Computed values

compound & symmetry & theory & remark & lattice thermal conductivity along a at 300 K by the Boltzmann equation in r2SCAN+U [W/(m K)] & lattice thermal conductivity along b at 300 K by the Boltzmann equation in r2SCAN+U [W/(m K)] & lattice thermal conductivity along c at 300 K by the Boltzmann equation in r2SCAN+U [W/(m K)] & lattice thermal conductivity in its best direction at 300 K by the Boltzmann equation in r2SCAN+U [W/(m K)] & mean lattice thermal conductivity with one isotope of each element at 300 K by the Boltzmann equation in r2SCAN+U [W/(m K)] \\
\hline
CuBe₂CoO₄ & #82 & r2SCAN+U & without scattering by spins & 12.17 & 12.17 & 10.90 & 12.17 & 11.83 \\